DFT results

Crystal & Symmetry & Functional & Result & expt. \\
\hline
CaHfF6 & Fm-3m & DFT (PBEsol) & Poisson's ratio (Hill average) 0.326 & - \\
cubic FeWF$_{6}$ & No. 225 & DFT (PBEsol) & Poisson's ratio (Hill average) 0.375; longitudinal speed of sound in a polycrystal 5.125 km/s; transverse speed of sound in a polycrystal 2.292 km/s; elastic Debye temperature 307.2 K & - \\
cubic TiO$_{2}$ & No. 225 & DFT (PBEsol) & Poisson's ratio (Hill average) 0.353 & TiO2 (rutile, P42/mnm): Poisson's ratio = 0.27 (isotropic average) \\